DFT results

According to DFT-r2SCAN, MgCuAl (I4mm) has a cell volume (Z = 2) of 93.86 Å³.
At the GFN1-xTB (tight binding) level, Al3PAs2 (I-4m2) shows a conventional cell volume (12 atoms) of 258.3 Å³.